Calculations on C₅Hf₂Nb₂W (R3m) (R3m order with 10% unlike pairs) with r2SCAN+SOC (remark: doubtful: it includes the strain energy of another functional's geometry) yield an energy per atom referenced to the R3m-ordered phase with 20% unlike pairs of 21.35 meV atom⁻¹.